Calculated properties

r2SCAN+D4 predicts that AlSiTe (R-3m) has a volume of 27 Å³ per atom.
HSE06 + spin-orbit coupling gives Ca3GeO (Pnma) a undoped conductivity over relaxation time (c, 300 K) of 4.2e-06 ×10¹⁸ per Ω m s, a undoped conductivity over relaxation time (c, 600 K) of 0.0074 ×10¹⁸ per Ω m s and a undoped conductivity over relaxation time (c, 900 K) of 0.12 ×10¹⁸ per Ω m s.
r²SCAN gives MnCu6Au12 (R-3) an electrons per atom (filled shells, Mn 3d) of 5.4, a band centre from the Fermi level (filled shells, Mn 3d) of -3.59 eV, an electrons per atom (filled shells, Cu 3d) of 9.8, a band centre from the Fermi level (filled shells, Cu 3d) of -2.40 eV, an electrons per atom (filled shells, Au 5d) of 9.7 and a band centre from the Fermi level (filled shells, Au 5d) of -4.73 eV.
LDA gives the (110) surface of Ti2CoGa (P4/mmm) (7.8 Å film) (remark: doubtful: it includes the strain energy of another functional's geometry) a surface energy of 2.0 J/m².
r²SCAN gives Ta5Nb5Rh2 (C2/m) an interband ε2 (3 eV) of 16 and an interband ε2 (5 eV) of 16.
rVV10 predicts that PNO2F6 (C2/m) (at 2 GPa) has a calculated band gap of 3.5 eV.
r2SCAN+rVV10 predicts that SbAs (P213) has a net magnetic moment of 0.0 μB per atom.
r²SCAN gives FrPuF6 (R-3) a volume of 20 Å³ per atom.
HSE06 gives Ni2InSe2S (Cc) a calculated band gap of 0.6 eV.
r2SCAN+D3(BJ) gives InGaS3 (Cmc21) (+2.4% biaxial strain in the (010) plane, other dimensions held) a mean distance to the nearest neighbour of 2.349 Å, a shortest distance from S to its first shell of neighbours of 2.255 Å and a longest distance from S to its first shell of neighbours of 2.721 Å.
r²SCAN predicts that Ba2CrTaS6 (Fm-3m) has an electrons per atom (filled shells, Ba 5p) of 6.0, a band centre from the valence band top (filled shells, Ba 5p) of -12.58 eV, an electrons per atom (filled shells, Cr 3d) of 4.7, a band centre from the valence band top (filled shells, Cr 3d) of -2.85 eV, an electrons per atom (filled shells, Ta 5d) of 3.6 and an electrons per atom (filled shells, S 3p) of 4.9.
PBEsol predicts that Li2Be2PSb (P4mm) has an elastic constant C13 of 22.97 GPa, an elastic constant C33 of 89.77 GPa, an elastic constant C44 of 33.00 GPa, a Poisson's ratio (Hill average) of 0.282, a longitudinal speed of sound in a polycrystal of 5.149 km/s and a transverse speed of sound in a polycrystal of 2.837 km/s.